* cubic V₃CdN in Pm-3m, cubic: PBEsol (remark: doubtful) volume of the unit cell (5 atoms) 62.28 Å³
* monoclinic VNbMo₂ in P2/m, monoclinic: PBEsol volume of the unit cell 60.92 Å³, number of formula units Z 1